Within r2SCAN+rVV10, MnH₃AsO₆ [P6₃] is found to have a unit cell volume of 190.7 Å³, a number of formula units Z of 2 and a volume per atom of 8.670 Å³.

Within r²SCAN, In₄YLa [Imm2] is found to have a unit cell volume (12 atoms) of 325.3 Å³.

Within PET-OMat-S (machine-learned potential), TaHf₆Si₇ [C2/m] is found to have a unit cell volume (28 atoms) of 528.1 Å³.

Within GGA-PBEsol, hexagonal close-packed Pb is found to have a unit cell volume of 59.93 Å³ and a number of atoms in the cell of 2.